Calculated properties

r2SCAN predicts that the rhombohedral Ge2Sb (0001) surface (R-3m) has a surface energy of 0.0 J/m².

r2SCAN+rVV10 gives orthorhombic C4H12AlF5N10 (Fdd2) a shear modulus of 12.8 GPa, a Young's modulus of 34.4 GPa, a Poisson ratio of 0.34, a density of 1.94 g/cm³, a hydrostatic bulk modulus of 34.8 GPa and a universal anisotropy index of 0.67.